First-principles data

Compound  Symmetry  Case  Theory  Remark  Result  experiment
alpha-silicon nitride  -  -  r2SCAN+rVV10  -  bulk modulus 241 GPa  bulk modulus = 248 GPa (α, polycrystal)
La₂Fe₂O₅S₂  C2/m  -  r2SCAN shifted to the HSE06 gap  -  refractive index at 589 nm (along b) 2.24; refractive index at 589 nm (at 18° from a) 2.29; refractive index at 589 nm (at 13° from c) 2.53  -
Te₂As₂S  -  2D form, parallel-stacked bilayer, Te on top of S  v2-sregTM  -  ionization potential 4.9 eV  -
molybdenum palladium telluride (MoPd₅Te)  P4/mmm  same cell size and shape as CrPd₅Te  HSE06  -  theoretical band gap 0.0 eV  -
BaMg(SO₄)₂  R3̄  electron transport  HSE06 with spin–orbit coupling  -  Seebeck coefficient at 600 K (doping 1e+18 per cm³) -492 μV/K; Seebeck coefficient at 600 K (doping 1e+19 per cm³) -297 μV/K; Seebeck coefficient at 600 K (doping 1e+20 per cm³) -126 μV/K; Seebeck coefficient at 600 K (doping 1e+21 per cm³) -72 μV/K  -
intermetallic Hf₈CoAu₂  C2/m  -  r2SCAN  -  sizes of spin moments (with spin-orbit coupling, Co) 1.65 μB  -
Zn₂Si₂SbAs₃  C2  P atom occupying a Si lattice site  r2SCAN with HSE06 band edges  -  emission width at 300 K (hole capture at charge 0) 0.24 eV  -
Ge₂Sn₅C  Pmm2  -  GFN1-xTB (tight binding)  doubtful: it relaxed to a cell whose proportions differ from the given one's by over 8%  volume 25 Å³ per atom  -
copper titanium oxide (Cu₃Ti₃O₈)  C2/m  -  r2SCAN+U  -  largest atomic moment 0.66 μB; magnetisation 0.00 T; lead of parallel spins over the best other order -6 meV per magnetic atom  -
1T-TiSeS  -  -  r2SCAN+rVV10  -  mean Bader basin volume (Ti) 9.1 Å³; mean Bader basin volume (Se) 27.6 Å³; mean Bader basin volume (S) 25.4 Å³  -
Sm3Ir4Sn13  Pm-3n  -  r2SCAN  -  elastic constant (C11) 188 GPa; elastic constant (C12) 55.1 GPa; elastic constant (C44) 49.4 GPa  -
intermetallic YTi₂Pd₈  C2/m  -  r2SCAN  -  mean Bader basin volume (Y) 13.4 Å³; mean Bader basin volume (Ti) 9.5 Å³; mean Bader basin volume (Pd) 17.9 Å³  -
R-3m PtTe(0001) on Pnma SrCaGe(100)  -  -  r2SCAN+rVV10  this method failed a lab check: work of separation  work of separation 0.93 J/m²  -
intermetallic TaNb  Cmmm  -  r2SCAN  -  resistivity times mean free path along worst axis 4.49 ×10⁻¹⁶ Ω m²  -
Cu2ZnGeSe2S2  Pmn21  -  r2SCAN  signs depend on the cell's orientation  piezoelectric stress coefficient (e15) 0.02 C/m²; piezoelectric stress coefficient (e24) 0.00 C/m²; piezoelectric stress coefficient (e31) 0.11 C/m²; piezoelectric stress coefficient (e32) 0.11 C/m²; piezoelectric stress coefficient (e33) -0.01 C/m²  -
La₄NS₃Cl₃  P6₃mc  -  r2SCAN  -  strongest Raman line 138 cm-1; strongest Raman line percent of area 13; strongest Raman line efficiency 160 ×10⁻⁹ per cm per sr; total Raman efficiency 1200 ×10⁻⁹ per cm per sr; mean electronic permittivity 5.17  -
Y₆PdAs₂Se₃  C2/m  -  r2SCAN  metallic, and in good metals electrons carry most of the heat  bulk over shear modulus 1.79; longitudinal sound speed 4.80 km/s; transverse sound speed 2.71 km/s; mean sound speed 3.02 km/s; Debye temperature 310 K; minimum lattice thermal conductivity 0.68 W/(m K)  -
lead zirconium titanium oxide (Pb₃ZrTi₂O₉)  Pmm2  N atom occupying an O lattice site, Wyckoff position 1c at (0.5, 0, 0.65)  DD-RSH-CAM  -  transition level above valence band (+3/+2) 0.40 eV; transition level below conduction band (+3/+2) 3.55 eV  -
Sr4Ti3TaO12  Im-3m  -  r2SCAN+U  -  bulk modulus 185 GPa  -
CaMgAu2Al  I-4m2  -  r2SCAN  -  quadrupole coupling size (Mg) 1.24 MHz; highest NQR line (Mg) 0.373 MHz; field gradient Vzz (Al) -0.36 ×10²¹ V/m²; field gradient's asymmetry (Al) 0.00; quadrupole coupling size (Al) 1.26 MHz; highest NQR line (Al) 0.378 MHz  -
AgPt  P4/nmm  2 + 2 superlattice  HSE06  -  volume 16 Å³ per atom  -
lutetium tantalum sulfide (LuTaS₄)  C2/c  uniaxial strain ∥ [001]: +1.5%  PBEsol  -  lowest optical phonon at the zone centre (negative if imaginary) 69.51 cm⁻¹  -
FeSbO₂  R3̄m  -  r2SCAN+U  -  nearest neighbours (Fe–O) 2.09 Å; nearest neighbours (Sb–O) 2.18 Å  -
Mg2InAl  I4/mmm  -  r2SCAN  -  interband ε2 (0.5 eV) 8.2; interband ε2 (0.75 eV) 8.7; interband ε2 (1 eV) 8.0; interband ε2 (1.25 eV) 17; interband ε2 (1.5 eV) 40; interband ε2 (2 eV) 32  -
intermetallic TaNbCrFe  P4mm  -  r2SCAN  metallic, and in good metals electrons carry most of the heat  bulk over shear modulus 2.66; longitudinal sound speed 5.19 km/s; transverse sound speed 2.60 km/s; mean sound speed 2.92 km/s; Debye temperature 355 K; minimum lattice thermal conductivity 0.97 W/(m K)  -
InSe(0001) (P6̄m2) covered by orthorhombic NiGe(101)  -  -  r2SCAN+rVV10 with HSE06 band edges  this method failed a lab check: a barrier's change between two metals on one substrate  electron barrier -0.0270 eV; hole barrier 1.13 eV  -
Ca2Ge  Pnma  Sm on Ca's site, site 4c at 0.15 0.25 0.58  HSE06  4f levels left out  transition level above valence band (+1/0) 0.74 eV; transition level below conduction band (+1/0) 0.00 eV  -
zirconium lead oxide (ZrPbO₄)  I4₁md  (110) surface, 7.4 Å thick film  r2SCAN+rVV10  doubtful: it includes the strain energy of another functional's geometry  surface energy 1.4 J/m²  -
Dy5Mo2O12  C2  -  r2SCAN+U  -  bulk modulus 168 GPa  -
Sc3HfGeSi7  Pmm2  -  r2SCAN  -  resistivity times mean free path along worst axis 45.1 ×10⁻¹⁶ Ω m²  -
actinium aluminum indium telluride (Ac₂AlInTe₄)  Pm  -  r2SCAN  -  volume 33 Å³ per atom  -
intermetallic Zr₅NiSn₃  P6₃/mcm  -  r2SCAN  -  shear modulus 64.3 GPa; Young's modulus 163 GPa; Poisson ratio 0.27; density 7.64 g/cm³; hydrostatic bulk modulus 117 GPa; universal anisotropy index 0.03  -